crystal & space group & theory & bulk modulus [GPa] \\
\hline
Al$_6$Ga$_4$P$_5$Sb$_5$ & Cm & MACE-MPA-0 (machine-learned potential) & 64 \\